Simulation summary

formula	space group	functional	remark	result
Zr₂VSe₆	C2/m, monoclinic	DFT (LDA)	another spin order may be lower	net moment 1.09 μB/formula unit
SnV₂CS₂	P3̄m1, trigonal	DFT-r2SCAN	the magnetic order is undecided	total magnetic moment per formula unit 0.13 μB
β-TeO₃	-	DFT-HSE06	-	magnetic moment 0.00 μB per formula unit
Cr4Al13Si4	F-43m	DFT-r2SCAN	-	magnetic moment 2.27 μB per formula unit